Simulation summary

Calculations on Al$_{5}$Co$_{2}$Ta (I4/mmm, No. 139) with r2SCAN+rVV10 yield a unit cell volume of 214.6 Å³ and a number of atoms in the cell of 16.
With PET-OMAD-S (machine-learned potential), we obtain for Hf2TaC3 (C2/m) a unit cell volume of 281.5 Å³ and a number of atoms in the cell of 24.
Calculations on HfSi$_{2}$C$_{3}$ (Imm2, No. 44) with DFT-PBEsol yield a unit cell volume of 143.3 Å³ and a number of atoms in the cell of 12.
Calculations on NiO$_{2}$F$_{2}$ (P$\bar{1}$, No. 2) with rVV10 yield a unit cell volume of 114.0 Å³, a number of atoms in the cell of 10 and a volume per atom of 11.40 Å³.
Calculations on Mg7Pt2Au2 (Imm2) with DFT-r2SCAN yield a unit cell volume (22 atoms) of 399.7 Å³.
With r2SCAN+rVV10, we obtain for Bi$_{3}$Li$_{2}$RbSe$_{3}$S$_{3}$ (C2/m, No. 12) a unit cell volume (Z = 4) of 1311 Å³ and a volume per atom of 27.32 Å³.
With DFT-PBEsol, we obtain for Cu$_{7}$Pt$_{3}$ (C2/m, No. 12) a unit cell volume of 250.7 Å³ and a number of formula units Z of 2.
With DFT-r2SCAN, we obtain for B1 GdAs a unit cell volume of 204.2 Å³ and a number of atoms in the cell of 8.
With PET-MAD-S 1.6 (machine-learned potential), we obtain for HfSn (Pnma) a unit cell volume of 179.4 Å³, a number of formula units Z of 4 and a volume per atom of 22.43 Å³.
With MACE-MPA-0 (machine-learned potential), we obtain for KLaHf2O6 (Amm2) a unit cell volume of 282.2 Å³ and a number of atoms in the cell of 20.
With DFT-r2SCAN, we obtain for WMoAgAl5 (P4/mmm) a unit cell volume (8 atoms) of 122.5 Å³ and a volume per atom of 15.31 Å³.
Calculations on Co$_{4}$Ti$_{4}$YDy (Cmmm, No. 65) with DFT-r2SCAN (remark: doubtful) yield a unit cell volume (20 atoms) of 335.2 Å³ and a volume per atom of 16.76 Å³.
Calculations on Ir$_{2}$SnO$_{6}$ (P4$_{2}$/mnm, No. 136) with r2SCAN+rVV10 yield a unit cell volume (18 atoms) of 199.4 Å³.
With r2SCAN+rVV10, we obtain for ZnNa$_{6}$Te$_{4}$ (P6$_{3}$mc, No. 186) a unit cell volume of 647.2 Å³, a number of formula units Z of 2 and a volume per atom of 29.42 Å³.
With DFT-r2SCAN, we obtain for VTi$_{2}$In$_{2}$S$_{6}$ (P$\bar{3}$1m, No. 162) a unit cell volume of 237.7 Å³, a number of atoms in the cell of 11 and a volume per atom of 21.61 Å³.
With MACE-MPA-0 (machine-learned potential), we obtain for RhCo$_{4}$Ir$_{3}$ (P4mm, No. 99) a unit cell volume of 102.4 Å³ and a number of formula units Z of 1.